According to r2SCAN, Li3Nd2PmSe6 (space group C2/m, #12) has an electrons per atom (filled shells, Nd 5d) of 1.8, an electrons per atom (filled shells, Pm 5d) of 1.8, an electrons per atom (filled shells, Se 4p) of 4.8 and a band centre from the valence band top (filled shells, Se 4p) of -1.76 eV. According to r2SCAN, RhSbO4 (space group P2_1/c, #14) has an electrons per atom (filled shells, Rh 4d) of 7.2, a band centre from the valence band top (filled shells, Rh 4d) of -2.82 eV, an electrons per atom (filled shells, Sb 5s) of 0.7, a band centre from the valence band top (filled shells, Sb 5s) of -10.12 eV, an electrons per atom (filled shells, Sb 5p) of 1.0 and a band centre from the valence band top (filled shells, Sb 5p) of -7.15 eV. At the r2SCAN level, LaOs4B4 (space group P4_2/n, #86) shows an electrons per atom (filled shells, B 2p) of 2.5 and a band centre from the Fermi level (filled shells, B 2p) of -4.68 eV. According to r2SCAN, Cd2ZnO3 (space group Imm2) has an electrons per atom (filled shells, Cd 4d) of 9.9, a band centre from the valence band top (filled shells, Cd 4d) of -6.77 eV, an electrons per atom (filled shells, Zn 3d) of 9.9, a band centre from the valence band top (filled shells, Zn 3d) of -4.42 eV, an electrons per atom (filled shells, O 2p) of 5.3 and a band centre from the valence band top (filled shells, O 2p) of -2.34 eV. At the r2SCAN level, In5Sn6 (space group C2/m, #12) shows an electrons per atom (filled shells, Sn 5p) of 2.4 and a band centre from the Fermi level (filled shells, Sn 5p) of -2.94 eV. According to r2SCAN, BaMgAuSn2 (space group I-4m2, #119) has an electrons per atom (filled shells, Ba 5p) of 6.0, a band centre from the Fermi level (filled shells, Ba 5p) of -13.81 eV, an electrons per atom (filled shells, Au 5d) of 9.7, a band centre from the Fermi level (filled shells, Au 5d) of -4.59 eV, an electrons per atom (filled shells, Sn 5s) of 1.6 and a band centre from the Fermi level (filled shells, Sn 5s) of -7.44 eV. At the r2SCAN level, Ti2RuPt (space group P4/mmm, #123) shows an electrons per atom (filled shells, Ti 3d) of 2.8, a band centre from the Fermi level (filled shells, Ti 3d) of -2.85 eV, an electrons per atom (filled shells, Ru 4d) of 7.4, a band centre from the Fermi level (filled shells, Ru 4d) of -3.29 eV, an electrons per atom (filled shells, Pt 5d) of 8.9 and a band centre from the Fermi level (filled shells, Pt 5d) of -4.52 eV. At the r2SCAN level, La2AgAu4Si3 (space group P-4m2, #115) shows an electrons per atom (filled shells, Au 5d) of 9.5, a band centre from the Fermi level (filled shells, Au 5d) of -5.47 eV, an electrons per atom (filled shells, Si 3p) of 3.1 and a band centre from the Fermi level (filled shells, Si 3p) of -3.46 eV. According to r²SCAN+rVV10, ZnIn2Te3S (space group P1) has an electrons per atom (filled shells, Zn 3d) of 10, a band centre from the valence band top (filled shells, Zn 3d) of -6.80 eV, an electrons per atom (filled shells, In 5s) of 1.1, a band centre from the valence band top (filled shells, In 5s) of -6.07 eV, an electrons per atom (filled shells, In 5p) of 1.7 and an electrons per atom (filled shells, Te 5s) of 1.8. According to r2SCAN, LaMnNi3Al (space group P-6m2, #187) has an electrons per atom (filled shells, La 5d) of 2.5, a band centre from the Fermi level (filled shells, La 5d) of -2.73 eV, an electrons per atom (filled shells, La 4f) of 0.2, a band centre from the Fermi level (filled shells, La 4f) of -1.81 eV, an electrons per atom (filled shells, Mn 3d) of 5.6 and a band centre from the Fermi level (filled shells, Mn 3d) of -2.92 eV. According to r2SCAN, LaNiAl4 (space group Cmcm, #63) has an electrons per atom (filled shells, La 5d) of 2.6, a band centre from the Fermi level (filled shells, La 5d) of -2.44 eV, an electrons per atom (filled shells, La 4f) of 0.2, a band centre from the Fermi level (filled shells, La 4f) of -1.57 eV, an electrons per atom (filled shells, Ni 3d) of 8.9 and a band centre from the Fermi level (filled shells, Ni 3d) of -2.46 eV. According to r²SCAN+rVV10, TlAgSr2I6 (space group R3, #146) has an electrons per atom (filled shells, Tl 6s) of 2.0, a band centre from the valence band top (filled shells, Tl 6s) of -4.10 eV, an electrons per atom (filled shells, Tl 6p) of 1.0, an electrons per atom (filled shells, Ag 4d) of 10, a band centre from the valence band top (filled shells, Ag 4d) of -2.65 eV and an electrons per atom (filled shells, I 5p) of 5.6.